First-principles data

cubic Nb-Co-Ni-Al compound NbCoNiAl (space group #215) / PBEsol / unit-cell volume: 206.1 Å³ / number of atoms in the cell: 16
orthorhombic ordered Y<sub>2</sub>Se<sub>0.5</sub>S<sub>0.5</sub>Te<sub>2</sub> (space group #44) / MACE-MPA-0 (machine-learned potential) / unit cell volume (20 atoms): 715.6 Å³
In2GaAlSb4 (space group R3m) / PBE / cell volume (hexagonal axes): 798.1 Å³ / number of formula units Z: 3
In6P2AsSb3 (space group P3m1) / PET-OMat-S (machine-learned potential) / conventional cell volume (Z = 1): 383.4 Å³
trigonal cadmium magnesium zinc oxide (Cd<sub>3</sub>MgZn<sub>2</sub>O<sub>6</sub>) (space group #157) / r2SCAN+rVV10 / volume of the conventional unit cell (12 atoms): 165.5 Å³
trigonal lead magnesium sulfide (PbMgS<sub>2</sub>) (space group #156) / rev-vdW-DF2 / volume of the conventional unit cell (Z = 1): 112.6 Å³
hexagonal Ti<sub>5</sub>Ge<sub>3</sub>O (space group #193) / PBEsol / cell volume (Z = 2): 249.3 Å³
orthorhombic Cu<sub>3</sub>GeO<sub>5</sub> (space group #25) / PBEsol / volume of the unit cell (9 atoms): 97.92 Å³
monoclinic Sn<sub>2</sub>SiGe<sub>3</sub> (space group #8) / GFN1-xTB (tight binding) / cell volume: 630.9 Å³ / number of atoms in the cell: 24 / volume per atom: 26.29 Å³
In3AlP4 (space group P-4m2) / r2SCAN / unit cell volume: 194.6 Å³ / number of formula units Z: 1
SrYS2 (space group R-3m) / r2SCAN / conventional cell volume (hexagonal axes, Z = 3): 285.2 Å³ / volume per atom: 23.77 Å³
orthorhombic strontium gallium oxide (SrGa<sub>2</sub>O<sub>4</sub>) (space group #62) / MACE-MPA-0 (machine-learned potential) / cell volume (28 atoms): 319.5 Å³
tetragonal MgZn<sub>13</sub>P<sub>4</sub>Se<sub>8</sub> (space group #111) / r2SCAN+rVV10 / volume of the conventional unit cell: 540.5 Å³ / number of formula units Z: 1
NaLaZr2O6 (space group Cmmm) / r2SCAN / unit cell volume (Z = 2): 272.6 Å³
tetragonal SmOF (space group #129) / SevenNet-l3i5 (machine-learned potential) / unit cell volume: 76.82 Å³ / number of formula units Z: 2 / volume per atom: 12.80 Å³
Y3RuBr3 (space group P21/m) / r2SCAN+rVV10 / unit cell volume: 393.5 Å³ / number of formula units Z: 2